Computed values

formula, space group, functional, remark, result, experimental value
ScPt2B, P6_222, r2SCAN, -, ΔE_hull 10 meV per atom; atomisation energy per atom 6.40 eV atom⁻¹; density of states at the Fermi level 0.16 per eV per atom; γ_band 1.52 mJ/(mol K²); crystal density 12.29 g/cm^3; formation energy per atom including spin-orbit coupling -0.986 eV atom⁻¹, -
Ag5SF5, C2/m, r2SCAN, -, ΔE_hull 57 meV per atom; atomisation energy per atom 3.01 eV atom⁻¹; density of states at the Fermi level 0.43 per eV per atom; γ_band 11.3 mJ/(mol K²); crystal density 6.26 g/cm^3, -
Li5CrBr8, Cmmm, r2SCAN+U, -, S_vib at 50 K 71 J/(mol K); S_vib at 100 K 196 J/(mol K); S_vib at 200 K 389 J/(mol K); S_vib at 298 K 518 J/(mol K); S_vib at 600 K 755 J/(mol K); S_vib at 1000 K 931 J/(mol K), -
NiPt2Zn8, Immm, r2SCAN, -, ΔE_hull 38 meV per atom; atomisation energy per atom 2.87 eV atom⁻¹; density of states at the Fermi level 0.25 per eV per atom; γ_band 6.5 mJ/(mol K²); crystal density 10.44 g/cm^3; formation energy per atom including spin-orbit coupling -0.330 eV atom⁻¹, -
ZnInGaO4, R3m, r2SCAN, -, 300 K volume 11.76 Å3/atom; ρ(300 K) 6.33 g/cm^3; static bulk modulus 181 GPa; incompressibility at 0 K 176 GPa; incompressibility at 300 K 174 GPa; isobaric heat capacity at 300 K 137.2 J/(mol K), "ZnInGaO4 (R-3m): density 6.1 g/cm³ (single crystal, epitaxial film, X-ray reflectivity)"
NiPd3Zn, C2/m, r2SCAN, -, ΔE_hull 41 meV per atom; atomisation energy per atom 3.94 eV atom⁻¹; density of states at the Fermi level 0.53 per eV per atom; γ_band 6.20 mJ/(mol K²); crystal density 10.68 g/cm^3, -
Ba3Al11, Immm, r2SCAN, -, ΔE_hull 127 meV per atom; atomisation energy per atom 3.41 eV atom⁻¹; density of states at the Fermi level 0.43 per eV per atom; γ_band 14.3 mJ/(mol K²); crystal density 3.56 g/cm^3, -
CuPdZr2F11, C2/m, r2SCAN, -, ΔE_hull 99 meV per atom; atomisation energy per atom 5.04 eV atom⁻¹; density of states at the Fermi level 0.44 per eV per atom; γ_band 15.6 mJ/(mol K²); crystal density 4.22 g/cm^3, -
LiEuTbS3, C2/m, r2SCAN, -, ΔE_hull 1 meV per atom; density of states at the Fermi level 0.26 per eV per atom; γ_band 3.66 mJ/(mol K²); crystal density 5.22 g/cm^3; net magnetisation (Tb-4f moments not included) 0.00 μB per formula unit, -
Li3UN3, Pm-3m, "r2SCAN, harmonic", -, "ratio of the frequencies just above and just below the lowest phonon gap in r2SCAN (1 for a gapless spectrum) 1.42; zero-point vibrational energy (ZPVE) from the r2SCAN meta-GGA 64.6 meV per atom; vib. entropy (298 K, r2SCAN) 125.3 J/(mol K)", -
Ti6PdSn, P3, PBEsol+DMFT, -, coefficient of the T-linear term in the electronic heat capacity 22.544 mJ/(mol K²), -
BaLaCuSe2S, Cmcm, r2SCAN+rVV10, -, molar heat capacity at constant volume at 50 K 62.4 J/(mol K); molar heat capacity at constant volume at 100 K 110.4 J/(mol K); molar heat capacity at constant volume at 200 K 137.4 J/(mol K); molar heat capacity at constant volume at 298 K 144.0 J/(mol K); molar heat capacity at constant volume at 600 K 148.2 J/(mol K); molar heat capacity at constant volume at 1000 K 149.4 J/(mol K), -
Sr2RhAgN, P4/mmm, PBEsol+DMFT, -, coefficient of the T-linear term in the electronic heat capacity 4.505 mJ/(mol K²), -
NbV5, Cmmm, PBEsol+DMFT, -, coefficient of the T-linear term in the electronic heat capacity 30.816 mJ/(mol K²), -
Zr2VAg, P4/mmm, r2SCAN, -, ΔE_hull 51 meV per atom; atomisation energy per atom 4.75 eV atom⁻¹; density of states at the Fermi level 0.78 per eV per atom; γ_band 7.40 mJ/(mol K²); crystal density 7.23 g/cm^3, -
La2EuPt3Pb3, Amm2, r2SCAN, -, ΔE_hull 0.0 meV per atom; atomisation energy per atom 4.91 eV atom⁻¹; density of states at the Fermi level 0.50 per eV per atom; γ_band 10.53 mJ/(mol K²); crystal density 12.21 g/cm^3; formation energy per atom including spin-orbit coupling -0.939 eV atom⁻¹, -
amorphous Se0.43Ge0.34Si0.23, -, r2SCAN+rVV10, a learned potential made the glass, phonon entropy S_ph (T = 300 K) 4.13 k_B per atom; ZPVE 36.1 meV per atom, -
Ca3Au8Ga3, C2/m, r2SCAN, -, ΔE_hull 10 meV per atom; atomisation energy per atom 3.63 eV atom⁻¹; density of states at the Fermi level 0.34 per eV per atom; γ_band 11.3 mJ/(mol K²); crystal density 11.26 g/cm^3; formation energy per atom including spin-orbit coupling -0.633 eV atom⁻¹, -
Ta2NbMoTe8, Imm2, r2SCAN+rVV10, -, ΔE_hull 24 meV per atom; atomisation energy per atom 4.53 eV atom⁻¹; density of states at the Fermi level 0.21 per eV per atom; γ_band 6.0 mJ/(mol K²); crystal density 8.04 g/cm^3; formation energy per atom including spin-orbit coupling -0.400 eV atom⁻¹, -
CsK2Fe8Te8, Immm, "r2SCAN, harmonic", -, "ratio of the frequencies just above and just below the lowest phonon gap in r2SCAN (1 for a gapless spectrum) 1; zero-point vibrational energy (ZPVE) from the r2SCAN meta-GGA 23.2 meV per atom; vib. entropy (298 K, r2SCAN) 794 J/(mol K)", -
Y3Cu5Al6, Pmmn, r2SCAN, -, ΔE_hull 43 meV per atom; atomisation energy per atom 4.26 eV atom⁻¹; density of states at the Fermi level 0.36 per eV per atom; γ_band 11.8 mJ/(mol K²); crystal density 5.18 g/cm^3, -
TiCoNi2, P4/mmm, PBEsol+DMFT, -, coefficient of the T-linear term in the electronic heat capacity 20.884 mJ/(mol K²), -
CuGa2 (Cu → Ag substitution at 1 of 7 Cu sites), -, r2SCAN, -, volume change relative to the constituent elements -7.62 %; enthalpy of formation from the elements -0.0518 eV/atom; energy with respect to the most stable combination of other phases 0.016 eV/atom, -
Ca5Pd2Bi, I4/mcm, r2SCAN, -, ΔE_hull 18 meV per atom; atomisation energy per atom 3.34 eV atom⁻¹; density of states at the Fermi level 0.52 per eV per atom; γ_band 9.92 mJ/(mol K²); crystal density 4.52 g/cm^3; formation energy per atom including spin-orbit coupling -0.713 eV atom⁻¹, -